Calculated properties

formula & space group & case & method & surface energy [J/m²] \\
\hline
ErAgPb & P-62m & (10-10) facet, terminated by a half layer of ErAgPb over Ag & r2SCAN & 1.06 \\